Calculated properties

Task: estimate the DFT (r2SCAN) result for La6Ir3Ag (P21/m).
Answer: formation energy from the elements -0.65 eV per atom

Task: estimate the r²SCAN+rVV10 result for Fm-3m TiN(100) on P63/mmc SrIn2P2(0001).
Answer: closest atomic contact across the interface 2.50 angstrom and interfacial dipole shift -1.56 eV

Q: What does DFT-PBEsol give for CaScNi₂Al₄ (No. 38)?
A: The D(E) averaged from about 0.2 eV below to about 0.2 eV above EF is 0.527 states/eV per atom, the G_Hill is 54.60 GPa, the aggregate Young's modulus Y (VRH) is 136.1 GPa, the Poisson's ratio (Voigt–Reuss–Hill average) is 0.246, the longitudinal sound velocity vl (polycrystalline) is 6.472 km s⁻¹ and the speed of sound (shear waves, polycrystal) is 3.754 km s⁻¹.

Task: estimate the DFT-PBEsol result for RuSi (No. 62) (on the lattice of NiSi).
Answer: D(E) averaged from about 0.2 eV below to about 0.2 eV above EF 0.653 states/eV per atom

Task: estimate the DFT (r2SCAN) result for a neutral P vacancy in WCoP (Pnma) (P-rich).
Answer: unrelaxed E_form 3.43 eV and change in total magnetic moment 0.0 Bohr magnetons

Task: estimate the r²SCAN+U result for CrWO3 (P21/c).
Answer: bulk elastic modulus 176 GPa

Task: estimate the r²SCAN+rVV10 result for C₆H₈O₆ (No. 4).
Answer: ∂Eg/∂p -22.2 meV/GPa, theoretical derivative of the band gap with respect to ln V 0.49 eV, theoretical volume deformation potential of the minimum direct band gap 0.34 eV and bulk modulus under hydrostatic loading 22.2 GPa

Task: estimate the r²SCAN+rVV10 result for C12H12CoN2O6V2 (P-1).
Answer: magnetic moment per atom 0.00 μB per atom

Task: estimate the r²SCAN+rVV10 result for amorphous Ge₅Sb₃₃Te₆₂ (remark: a learned potential made the glass).
Answer: density 5.80 g/cm^3

Q: What does r²SCAN+DMFT at 600 K with a fixed double counting give for Hf4CrC3P2 (P-3m1) (double counting: fixed, bands: r2scan, kelvin: 600)?
A: The share of the density of states projected onto magnetic ions at the poorer gap edge in dynamical mean-field theory (0 if there is no gap or a wide band sets it) is 0.00 %.

Q: What does DFT (r2SCAN) give for BiPt₂O₆ (No. 162)?
A: The Im ε_inter at ħω = 3 eV is 4.9 and the Im ε_inter at ħω = 5 eV is 8.7.

Q: What does DFT (r2SCAN) give for rutile ZnF2 (P42/mnm) (at 300 K)?
A: The 50% quantile of the κL-weighted phonon frequency distribution for a 100 nm grain size is 100 cm^-1 and the 90% quantile of the κL-weighted phonon frequency distribution for a 100 nm grain size is 226 cm^-1.

Task: estimate the r²SCAN+rVV10 result for AgGaSnS4 (I-4) (at 600 K).
Answer: κL along a in a single 100 nm grain 0.84 W/mK, b-axis lattice thermal conductivity of a single 100 nm grain 0.84 W/mK and phonon thermal conductivity in the c direction inside one 100 nm grain 0.91 W/mK

Task: estimate the PET-OMat-S (machine-learned potential) result for MgLa₃Al (No. 63).
Answer: G_Hill 19.10 GPa, aggregate Young's modulus Y (VRH) 48.10 GPa, Poisson's ratio (Voigt–Reuss–Hill average) 0.259, longitudinal sound velocity vl (polycrystalline) 3.423 km s⁻¹, speed of sound (shear waves, polycrystal) 1.952 km s⁻¹ and Debye temperature derived from elastic moduli 205.6 K

Q: What does DFT (r2SCAN) give for Cu₂Cr₃TeS₄ (No. 191)?
A: The density is 3.74 g/cm^3, the energy relative to competing phases is 239 meV/atom, the cohesive energy per atom is 3.74 eV per atom and the N(EF) is 0.13 per eV per atom.

Task: estimate the DFT (r2SCAN) result for ThAsS (P4/nmm).
Answer: shear modulus μ 52.4 GPa, Young modulus 135 GPa, lateral contraction ratio ν 0.28, density 8.31 g/cm^3, bulk modulus under hydrostatic loading 103 GPa and Ranganathan–Ostoja-Starzewski anisotropy index 0.07

Task: estimate the DFT (r2SCAN) result for SnGeSe₂ (No. 8).
Answer: volume 26.0 A^3/atom

Task: estimate the DFT (r2SCAN) result for HfTi₃RhIr₃GeSb₃ (No. 160).
Answer: volume 19.2 A^3/atom

Q: What does DFT (r2SCAN) give for ErRe2 (P63/mmc) (remark: metallic, and in good metals electrons carry most of the heat)?
A: The B/G is 3.69, the longitudinal wave velocity is 4.29 km s⁻¹, the transverse elastic wave velocity vt is 1.92 km s⁻¹, the average sound velocity is 2.16 km s⁻¹, the Debye temperature (ΘD) is 245 K and the κph,min is 0.65 W/mK.

Task: estimate the r²SCAN+rVV10 with HSE06 band edges result for a fcc Rh(100) contact to rhombohedral KLaO₂(101̄4) (remark: this method failed a lab check: a barrier's change between two metals on one substrate).
Answer: φBn 2.44 eV and φBp 2.69 eV

Q: What does r²SCAN+rVV10 give for cubic Mg₂Ge(111) with a tetragonal Pr₂O₂Te(103) overlayer?
A: The W_sep is 0.95 J/m^2, the closest atomic contact across the interface is 1.96 angstrom and the interfacial dipole shift is -0.34 eV.

Task: estimate the DFT (r2SCAN) result for Ba2AgO2Cl2 (I4/mmm).
Answer: magnitude of CQ(Cl) 0.540 MHz and highest-frequency Cl NQR line 0.270 MHz

Task: estimate the r²SCAN+rVV10 result for Ni₂HfZrS₆ (No. 109).
Answer: largest atomic magnetic moment 1.29 Bohr magnetons, spontaneous magnetization 0.00 T and energetic preference for ferromagnetism over the lowest-lying alternative ordering -63 meV per magnetic atom

Task: estimate the HSE06+SOC result for Mg0.375Zn0.625O/ZnO on Mg0.375Zn0.625O(0001) (remark: this method failed a lab check: barrier for holes).
Answer: band offset VBM(Mg₀.₃₇₅Zn₀.₆₂₅O) − VBM(ZnO) -0.333 eV